[GGA-PBE] TaNb2C3 [Immm, No. 71]: conventional cell volume (12 atoms) = 135.0 Å³
[r²SCAN] Ni12IrZn3 [P4/mmm]: conventional cell volume = 178.4 Å³, number of atoms in the cell = 16, volume per atom = 11.15 Å³
[GGA-PBEsol] rock-salt cesium bromide [Fm-3m, No. 225]: conventional cell volume (Z = 4) = 371.3 Å³
[GGA-PBEsol] alamosite (lead metasilicate): conventional cell volume (60 atoms) = 893.0 Å³